{"compound": "Zr3AlC", "space_group": "Pm-3m", "method": "LAK", "volume of the unit cell [Å³]": 94.58, "number of atoms in the cell": 5}
{"compound": "CrYKO₃", "space_group": "Imm2", "method": "PBEsol", "remark": "not the ground state", "volume of the unit cell (Z = 2) [Å³]": 157.9, "volume per atom [Å³]": 13.15}
{"compound": "α-zirconium nitride chloride", "space_group": "Pmmn", "method": "r²SCAN+D4", "volume of the unit cell [Å³]": 119.9, "number of formula units Z": 2}
{"compound": "half-Heusler SnPdTi", "method": "PBEsol", "volume of the unit cell (Z = 4) [Å³]": 230.2}
{"compound": "TiVW2", "space_group": "Immm", "method": "r2SCAN", "volume of the unit cell [Å³]": 123.0, "number of atoms in the cell": 8}
{"compound": "GaAuO3", "space_group": "Cmmm", "method": "LDA", "volume of the unit cell [Å³]": 224.9, "number of atoms in the cell": 20, "volume per atom [Å³]": 11.24}
{"compound": "Ni₂GeSi", "space_group": "P2₁/m", "method": "PBEsol", "volume of the unit cell [Å³]": 99.81, "number of formula units Z": 2}
{"compound": "LaKFr₂F₆", "space_group": "Fm-3m", "method": "r2SCAN", "volume of the unit cell [Å³]": 929.6, "number of atoms in the cell": 40, "volume per atom [Å³]": 23.24}
{"compound": "Pb₂NaLiBrCl₅", "space_group": "P1", "method": "r2SCAN", "volume of the unit cell [Å³]": 272.5, "number of formula units Z": 1}
{"compound": "Be₄LiN₃", "space_group": "P3m1", "method": "r2SCAN", "volume of the unit cell [Å³]": 58.08, "number of formula units Z": 1}
{"compound": "YHOS", "space_group": "P21/m", "method": "HSE06", "volume of the unit cell [Å³]": 123.4, "number of atoms in the cell": 8, "volume per atom [Å³]": 15.43}
{"compound": "ScGeTe₃", "space_group": "R-3", "method": "r²SCAN+D4", "volume of the unit cell (hexagonal axes, Z = 6) [Å³]": 942.0}